First-principles data

hexagonal La2O3 in P-3m1, interstitial O / r²SCAN (remark: the host may rearrange around O_i(+2)) / ε(2+/0) − E_v 0.03 eV
marcasite-type OsTe₂, V_Os / HSE06 (remark: further charges may be stable) / ε(0/1-) − E_v 0.31 eV / E_c − ε(0/1-) 0.81 eV / ε(1-/2-) − E_v 0.54 eV / E_c − ε(1-/2-) 0.59 eV
tetragonal BeCd₄S₅ in I4̄, Cdᵢ / DD-RSH-CAM (remark: further charges may be stable) / ε(2+/1+) − E_v 2.64 eV / E_c − ε(2+/1+) 0.50 eV / ε(1+/0) − E_v 2.79 eV / E_c − ε(1+/0) 0.35 eV
Zn₂SiO₄-II, F_O / HSE06 / ε(1+/0) − E_v 4.67 eV / E_c − ε(1+/0) 0.06 eV
triclinic Te₂O₃F₂ in P1̄, Teᵢ / r2SCAN+rVV10 with HSE06 band edges (remark: further charges may be stable) / ε(0/1-) − E_v 3.34 eV / E_c − ε(0/1-) 1.32 eV / ε(1-/2-) − E_v 3.68 eV / E_c − ε(1-/2-) 0.98 eV / ε(2-/4-) − E_v 3.74 eV / E_c − ε(2-/4-) 0.91 eV
scheelite HfGeO₄, V_O / HSE06 (remark: further charges may be stable) / ε(2+/0) − E_v 2.90 eV / E_c − ε(2+/0) 3.34 eV
wurtzite ZnO in P63mc, Mg on Zn's site next to N on O's site / HSE06 / ε(0/1-) − E_v 1.56 eV / E_c − ε(0/1-) 0.97 eV
monoclinic Ca₅SrO₆ in C2/m, V_O, on the 8j site with fractional coordinates 0.24, 0.33, 0.75 / DD-RSH-CAM (remark: further charges may be stable) / ε(2+/1+) − E_v 3.23 eV / E_c − ε(2+/1+) 3.68 eV / ε(1+/0) − E_v 5.00 eV / E_c − ε(1+/0) 1.92 eV
ZnTe, Zr_Zn / r2SCAN+rVV10 with HSE06 band edges (remark: further charges may be stable) / ε(2+/1+) − E_v 0.68 eV / E_c − ε(2+/1+) 1.64 eV / ε(1+/0) − E_v 1.32 eV / E_c − ε(1+/0) 1.00 eV
orthorhombic BaSbO₄B in Pnma, Oᵢ / r2SCAN with HSE06 band edges (remark: further charges may be stable) / ε(0/2-) − E_v 2.56 eV / E_c − ε(0/2-) 2.28 eV
orthorhombic GaMgF₅ in C222₁, Sn_Ga / r2SCAN with HSE06 band edges / ε(1+/0) − E_v 6.13 eV / E_c − ε(1+/0) 2.21 eV / ε(0/1-) − E_v 6.34 eV / E_c − ε(0/1-) 2.00 eV
monoclinic AgInS₂O₈ in C2/m, Ag_In / DD-RSH-CAM (remark: further charges may be stable) / ε(1-/2-) − E_v 3.58 eV / E_c − ε(1-/2-) 3.51 eV
AlN, V_N / DD-RSH-CAM / ε(0/1-) − E_v 5.45 eV / E_c − ε(0/1-) 1.02 eV / ε(1-/2-) − E_v 6.09 eV / E_c − ε(1-/2-) 0.38 eV
InAl2P3 in Cc, C on P's site, site 4a at 0.11 0.42 0.37 / r2SCAN with HSE06 band edges / ε(0/1-) − E_v 0.07 eV / E_c − ε(0/1-) 2.25 eV
silicon-oxygen glass (33.3 at.% Si and 66.7 at.% O), Liᵢ, site average / HSE06 (remark: this method failed its lab check; a learned potential made the glass; HSE06 spreads holes too much in silica) / ε(1+/0) − E_v 6.64 eV / E_c − ε(1+/0) 0.85 eV
orthorhombic Mg₂AsN₃ in Cmc2₁, Asᵢ / r2SCAN with HSE06 band edges (remark: further charges may be stable) / ε(3+/1+) − E_v 1.70 eV / E_c − ε(3+/1+) 2.40 eV / ε(1+/1-) − E_v 2.57 eV / E_c − ε(1+/1-) 1.53 eV
4H-SiC, Li_Si, Wyck. 2a, frac. coords. 0 0 0 / r2SCAN with HSE06 band edges (remark: further charges may be stable) / ε(0/1-) − E_v 1.29 eV / E_c − ε(0/1-) 1.85 eV / ε(1-/2-) − E_v 1.76 eV / E_c − ε(1-/2-) 1.38 eV / ε(2-/3-) − E_v 2.21 eV / E_c − ε(2-/3-) 0.93 eV
monoclinic MgSrP₃O₂N₅ in P2₁/c, V_N, reduced coordinates (0.32, 0.02, 0.7), position 4e / r2SCAN with HSE06 band edges (remark: further charges may be stable) / ε(1+/0) − E_v 2.95 eV / E_c − ε(1+/0) 2.67 eV / ε(0/1-) − E_v 3.15 eV / E_c − ε(0/1-) 2.46 eV
triclinic CuC₃NH₄I in P1̄, V_H, lattice site 2i, frac. coords [0.27, 0.42, 0.03] / HSE06 / ε(0/1-) − E_v 1.55 eV / E_c − ε(0/1-) 0.48 eV
tetragonal Ga₂Sr₃O₆ in I4/mmm, Li_Sr, reduced coordinates (0, 0, 0.18), position 4e / r2SCAN with HSE06 band edges (remark: further charges may be stable) / ε(0/1-) − E_v 0.67 eV / E_c − ε(0/1-) 2.18 eV
β-TeO₃, Oᵢ / HSE06 / ε(1+/0) − E_v 2.53 eV / E_c − ε(1+/0) 0.40 eV
cubic ZnCd₃Se₄ in P4̄3m, In_Cd / DD-RSH-CAM / ε(1+/0) − E_v 2.20 eV / E_c − ε(1+/0) 0.02 eV
triclinic Sb₈Se₃S₉ in P1̄, Sᵢ / r2SCAN+rVV10 with HSE06 band edges (remark: further charges may be stable) / ε(4+/0) − E_v 0.42 eV / E_c − ε(4+/0) 1.26 eV / ε(0/2-) − E_v 1.10 eV / E_c − ε(0/2-) 0.58 eV
DyMoO4Cl in C2/m, Zr on Dy's site / DD-RSH-CAM (remark: further charges may be stable; 4f levels left out) / ε(1+/0) − E_v 3.54 eV / E_c − ε(1+/0) 1.69 eV